First-principles data

At the DFT (PBE) level, tetragonal CsCuZnTe2 in #119 shows a unit cell volume (Z = 2) of 308.3 Å³.
According to r2SCAN meta-GGA, hcp Rh in #194 has a unit cell volume of 27.52 Å³ and a number of atoms in the cell of 2.
At the DFT (PBEsol) level, orthorhombic Co2Ni3Ru3 in #71 shows a volume of the unit cell (Z = 2) of 183.9 Å³ and a volume per atom of 11.49 Å³.
At the r2SCAN meta-GGA level, rhombohedral Ta4C3 in #166 shows a unit cell volume (hexagonal axes, 42 atoms) of 515.3 Å³.
At the HSE06 hybrid DFT level, tetragonal MoAgNi2 in #119 shows a unit-cell volume of 104.9 Å³ and a number of formula units Z of 2.
At the PET-OMAD-S (machine-learned potential) level, tetragonal SrIr2Si2 in #139 shows a unit-cell volume (Z = 2) of 174.8 Å³.
At the SevenNet-l3i5 (machine-learned potential) level, Hf2Al in I4/mcm shows a conventional cell volume (Z = 4) of 245.2 Å³.
At the DFT (PBEsol) level, orthorhombic ZrPtSi2 in #26 shows a cell volume (Z = 2) of 129.5 Å³.
According to rev-vdW-DF2, trigonal HgSnSb2Te5 in #156 has a conventional cell volume of 283.0 Å³ and a number of formula units Z of 1.
According to vdW-DF3-opt2, tetragonal Y5FeTe4 in #87 has a unit-cell volume (Z = 2) of 555.3 Å³ and a volume per atom of 27.76 Å³.
At the r2SCAN meta-GGA level, monoclinic SrCaSc2O5 in #14 shows a cell volume of 470.5 Å³, a number of formula units Z of 4 and a volume per atom of 13.07 Å³.
According to r2SCAN meta-GGA, orthorhombic Sn2BiAsSe5 in #36 has a cell volume (36 atoms) of 1072 Å³ and a volume per atom of 29.77 Å³.
According to DFT (PBEsol), tetragonal Cu2ZnPbS4 in #121 has a unit-cell volume (16 atoms) of 323.8 Å³.
According to DFT-LDA, orthorhombic Rb2NbSeI2Br3 in #42 has a unit cell volume of 1141 Å³ and a number of atoms in the cell of 36.
At the DFT (PBEsol) level, monoclinic Ru2CuAl6 in #12 shows a volume of the conventional unit cell (Z = 2) of 247.9 Å³ and a volume per atom of 13.77 Å³.
At the Tersoff (force field) level, orthorhombic tridymite (SiO2) in #20 shows a cell volume V of 376.8 Å³ and a number of atoms in the cell of 24.
At the PET-OMat-S (machine-learned potential) level, orthorhombic ZrV2CN2 in #44 shows a volume of the conventional unit cell of 122.9 Å³ and a number of formula units Z of 2.
According to GFN1-xTB (tight binding), cubic TaW7 in #229 has a unit-cell volume (Z = 2) of 264.9 Å³ and a volume per atom of 16.56 Å³.
At the DFT-LDA level, Sc3WO in Pm-3m shows a volume of the unit cell of 77.86 Å³, a number of atoms in the cell of 5 and a volume per atom of 15.57 Å³.
According to r2SCAN meta-GGA, tetragonal LiIrH8 in #82 has a volume of the conventional unit cell of 178.8 Å³, a number of formula units Z of 2 and a volume per atom of 8.940 Å³.
According to SevenNet-l3i5 (machine-learned potential), Sn7Si9 in R3m has a volume of the conventional unit cell (hexagonal axes) of 1285 Å³ and a number of formula units Z of 3.
According to r2SCAN meta-GGA, Sr2In3Ge2 in C2/m has a unit cell volume (Z = 2) of 377.3 Å³.
At the DFT (PBEsol) level, tetragonal FeCo3Al2 in #123 shows a unit cell volume of 67.30 Å³, a number of formula units Z of 1 and a volume per atom of 11.22 Å³.
According to DFT (PBEsol), monoclinic CrWCu8 in #10 has a unit-cell volume (Z = 1) of 118.9 Å³.
At the r²SCAN+rVV10 level, orthorhombic Ga3AlBr6 in #36 shows a unit cell volume of 1277 Å³ and a number of formula units Z of 4.
According to CHGNet 0.3.0 (machine-learned potential), trigonal CdHgZnS3 in #156 has a unit cell volume (Z = 1) of 146.4 Å³.
According to SevenNet-0+D3(BJ) (machine-learned potential), tetragonal scheelite BiVO4 in I41/a has a unit cell volume of 308.9 Å³, a number of formula units Z of 4 and a volume per atom of 12.87 Å³.
According to HSE06 hybrid DFT, Sn2SiGe in Imm2 has a unit-cell volume (16 atoms) of 445.6 Å³.
At the DFT-LDA level, rhombohedral CaCd2ZnSe4 in #160 shows a unit cell volume (hexagonal axes, 24 atoms) of 651.5 Å³.
According to PET-OMat-S (machine-learned potential), hexagonal NaNbSe2 in #194 has a unit cell volume of 167.5 Å³ and a number of atoms in the cell of 8.
At the mBEEF level, tetragonal Zr3RuLi2 in #123 shows a volume of the unit cell (Z = 1) of 107.2 Å³.
At the PBE+rVV10L level, zinc-blende GaSb in F-43m shows a volume of the unit cell (Z = 4) of 236.3 Å³.